Calculations on Co3Cs2F12Sr (space group C2/m) with r2SCAN+U yield a unit cell volume of 581.4 Å³ and a number of atoms in the cell of 36. Calculations on Fe3GaSi2 (space group P-3m1) with PBEsol yield a unit cell volume (Z = 1) of 63.66 Å³ and a volume per atom of 10.61 Å³.